DFT results

Q: What does PBEsol give for Nb5Cu2 (space group I4/mmm)?
A: The volume of the conventional unit cell (14 atoms) is 223.6 Å³.

Task: estimate the MACE-MPA-0+D3(BJ) (machine-learned potential) result for trigonal CdSc2SnO6 (space group P-3m1).
Answer: volume of the conventional unit cell 132.1 Å³, number of formula units Z 1 and volume per atom 13.21 Å³

Q: What does MACE-MPA-0 (machine-learned potential) give for monoclinic NaLaHfZrO6 (space group Cm)?
A: The volume of the conventional unit cell is 273.6 Å³, the number of formula units Z is 2 and the volume per atom is 13.68 Å³.

Task: estimate the PBEsol result for triclinic Ga2AlIn3N6 (space group P1).
Answer: volume of the conventional unit cell 157.5 Å³ and number of formula units Z 1

Q: What does r²SCAN give for triclinic LiSrGaAl2N4 (space group P-1)?
A: The volume of the conventional unit cell is 422.3 Å³ and the number of atoms in the cell is 36.

Q: What does r²SCAN give for orthorhombic Pd3Ge (space group Immm)?
A: The volume of the conventional unit cell (8 atoms) is 119.8 Å³.

Q: What does r²SCAN give for hcp Zn (space group P63/mmc)?
A: The volume of the conventional unit cell (2 atoms) is 29.28 Å³ and the volume per atom is 14.64 Å³.

Q: What does PBEsol give for tetragonal Y2ScInO (space group P4/mmm)?
A: The volume of the conventional unit cell (Z = 1) is 98.81 Å³.

Q: What does MACE-MPA-0 (machine-learned potential) give for HfZrC2 (space group R-3m)?
A: The volume of the conventional unit cell (hexagonal axes) is 154.8 Å³ and the number of formula units Z is 3.

Task: estimate the LAK result for marcasite-type RuP2 (space group Pnnm).
Answer: volume of the conventional unit cell (Z = 2) 89.77 Å³

Q: What does PBEsol give for orthorhombic Ti5Ga (space group Cmmm)?
A: The volume of the conventional unit cell (Z = 2) is 192.4 Å³ and the volume per atom is 16.03 Å³.

Task: estimate the r²SCAN result for triclinic Cu3MgV4O14 (space group P1).
Answer: volume of the conventional unit cell (Z = 1) 293.0 Å³

Task: estimate the MACE-MPA-0 (machine-learned potential) result for tetragonal Hf4NbN5 (space group I4/mmm).
Answer: volume of the conventional unit cell (Z = 2) 230.9 Å³

Q: What does r2SCAN+rVV10 give for triclinic C13H14BrN3O2 (space group P-1)?
A: The volume of the conventional unit cell is 643.5 Å³ and the number of formula units Z is 2.

Q: What does PBEsol give for BaSc2HfO6 (space group P4/mmm)?
A: The volume of the conventional unit cell (Z = 1) is 127.1 Å³ and the volume per atom is 12.71 Å³.

Task: estimate the SevenNet-0 (machine-learned potential) result for trigonal MnFePdNi (space group P3m1).
Answer: volume of the conventional unit cell 50.77 Å³ and number of atoms in the cell 4

Q: What does HSE06 give for tetragonal TiNbGe2As2 (space group P4mm)?
A: The volume of the conventional unit cell is 99.16 Å³ and the number of formula units Z is 1.

Task: estimate the LDA result for hexagonal BiNbC2 (space group P63mc).
Answer: volume of the conventional unit cell 148.5 Å³, number of atoms in the cell 8 and volume per atom 18.57 Å³

Q: What does r²SCAN give for orthorhombic SrNiSn3 (space group Cmmm)?
A: The volume of the conventional unit cell is 502.4 Å³ and the number of atoms in the cell is 20.

Q: What does r2SCAN+rVV10 give for monoclinic FeTaSe3 (space group P21/m)?
A: The volume of the conventional unit cell is 218.7 Å³, the number of atoms in the cell is 10 and the volume per atom is 21.87 Å³.

Task: estimate the r²SCAN result for monoclinic Y2AuGa (space group P21/m).
Answer: volume of the conventional unit cell (8 atoms) 191.6 Å³

Task: estimate the r2SCAN+U result for rhombohedral NiReF6 (space group R-3).
Answer: volume of the conventional unit cell (hexagonal axes) 300.5 Å³, number of formula units Z 3 and volume per atom 12.52 Å³

Q: What does r2SCAN+U give for rhombohedral BaMn(SO4)2 (space group R-3)?
A: The volume of the conventional unit cell (hexagonal axes, 36 atoms) is 473.0 Å³.

Task: estimate the PBEsol result for monoclinic RaNaAgSiS4 (space group C2).
Answer: volume of the conventional unit cell (Z = 2) 379.4 Å³

Q: What does PBE0 give for pyrochlore Y2Hf2O7 (space group Fd-3m)?
A: The volume of the conventional unit cell is 1141 Å³ and the number of atoms in the cell is 88.

Q: What does LDA give for CoPd3GeSi3 (space group Pm)?
A: The volume of the conventional unit cell (8 atoms) is 110.5 Å³ and the volume per atom is 13.82 Å³.

Task: estimate the r²SCAN result for orthorhombic ZnAlIrO4 (space group Imma).
Answer: volume of the conventional unit cell 291.5 Å³ and number of formula units Z 4

Task: estimate the PET-OMAD-S (machine-learned potential) result for cubic NaRbTe (space group F-43m).
Answer: volume of the conventional unit cell (12 atoms) 502.2 Å³ and volume per atom 41.85 Å³

Q: What does r²SCAN give for tetragonal Cu4Ga (space group I4/m)?
A: The volume of the conventional unit cell (10 atoms) is 119.8 Å³ and the volume per atom is 11.98 Å³.

Task: estimate the r²SCAN result for trigonal Sc2Ga4O9 (space group P-3c1).
Answer: volume of the conventional unit cell (30 atoms) 318.0 Å³

Task: estimate the rev-vdW-DF2 result for orthorhombic HClO (space group P212121).
Answer: volume of the conventional unit cell 221.3 Å³ and number of formula units Z 4

Q: What does HSE06 give for tetragonal Al4Sn (space group I4/m)?
A: The volume of the conventional unit cell is 185.8 Å³ and the number of atoms in the cell is 10.